According to r2SCAN, the Ca-Ni-Rh-Zn compound Ca₂NiRhZn (space group Imm2, orthorhombic) has a product of resistivity and electron mean free path along the least favourable axis of 22.7 ×10⁻¹⁶ Ω m².

According to r2SCAN+D3(BJ), Zr₃SeTe₅ (space group P3m1, trigonal) has a wavenumber of the lowest-lying optical phonon at the Brillouin zone centre (negative if imaginary) of 20.17 cm⁻¹.